compound, symmetry, system, theory, remark, result
ordered In0.75Al0.25P, P-43m, Mg in an interstitial position, a hydrogen-like model (on r2SCAN's band mass), a hydrogen-like estimate, donor depth below E_c 0.02 eV; energy separation between the deepest defect level and the nearest band edge 0.06 eV
tetragonal DyNbO4, -, H in an interstitial position, "r2SCAN, against HSE06's band edges", 4f levels left out, donor depth below E_c 1.43 eV; energy separation between the deepest defect level and the nearest band edge 1.43 eV; defect acceptor level above the valence band edge 4.03 eV; formation energy of H_i⁺ at the VBM relative to H2 gas -1.81 eV
V2Te2O9, Fdd2, Co substituting for Te, "r2SCAN, against HSE06's band edges", -, donor depth below E_c 2.12 eV; defect acceptor level above the valence band edge 1.53 eV; energy separation between the deepest defect level and the nearest band edge 1.53 eV
AgCuZnSiTe4, Pc, H in an interstitial position, "r2SCAN, against HSE06's band edges", -, donor depth below E_c 0.84 eV; energy separation between the deepest defect level and the nearest band edge 0.26 eV; defect acceptor level above the valence band edge 0.26 eV; defect formation energy of interstitial hydrogen in the +1 charge state for E_F at the top of the valence band 1.43 eV
CuInSnSe4, I-4, Mg in an interstitial position, "r2SCAN, against HSE06's band edges", -, donor depth below E_c 0.19 eV; energy separation between the deepest defect level and the nearest band edge 0.19 eV
Li5MgNbN4, Pmmn, C substituting for N, "r2SCAN, against HSE06's band edges", -, donor depth below E_c 3.10 eV; defect acceptor level above the valence band edge 1.74 eV; energy separation between the deepest defect level and the nearest band edge 1.74 eV; peak position of the acceptor luminescence band 1.60 eV; classical barrier for nonradiative carrier capture 1.09 eV